Simulation summary

compound; space group; functional; result
LiBe2As2; P-3m1; DFT (r2SCAN); "D_calc 3.74 g/cm3; signed distance to the hull of all other phases (positive above) 54 meV atom⁻¹; cohesive energy of the solid 3.36 eV per atom; DOS at EF 0.24 per eV per atom"
quadruple perovskite Cr4Cu3CaO12; -; DFT (r2SCAN); "D_calc 5.57 g/cm3; signed distance to the hull of all other phases (positive above) 24 meV atom⁻¹; cohesive energy of the solid 4.99 eV per atom; DOS at EF 0.58 per eV per atom"
YLiRb2F6; Fm-3m; DFT (r2SCAN); "D_calc 4.08 g/cm3; signed distance to the hull of all other phases (positive above) 30 meV atom⁻¹; cohesive energy of the solid 4.85 eV per atom"
Bi2Mg2Sr; P-3m1; DFT (PBEsol); "D_calc 5.867 g/cm3; mean distance to the closest neighbouring atom 3.026 Å; a-axis lattice constant 4.793 Å; c 7.886 Å; mean distance between the bismuth site and the 4 closest atoms 2.940 Å"